DFT results

formula  space group  functional  result  experiment
erbium monosilicide (ErSi)  Pnma, orthorhombic  r2SCAN  energy above hull (E_hull) 0.0 meV/atom; density of states at the Fermi energy 0.42 per eV per atom; bare Sommerfeld coefficient 1.98 mJ/(mol K²); mass density 7.80 g/cc  density 7.874 g/cm³ (FeB type, X-ray)
S7 Tb5  C2/m, monoclinic  r2SCAN  energy above hull (E_hull) 0.0 meV/atom; density of states at the Fermi energy 0.11 per eV per atom; bare Sommerfeld coefficient 3.1 mJ/(mol K²); mass density 6.10 g/cc  -
Pt1 S4 Sc6  Cmcm, orthorhombic  r2SCAN  energy above hull (E_hull) 8 meV/atom; cohesive energy 5.61 eV per atom; density of states at the Fermi energy 0.45 per eV per atom; bare Sommerfeld coefficient 11.6 mJ/(mol K²); mass density 4.79 g/cc; ΔEf with SOC -1.821 eV per atom  -
Ag1 Pd2 V1  P4/mmm, tetragonal  PBEsol+DMFT  electronic specific heat coefficient Cel/T 12.644 mJ/(mol K²)  -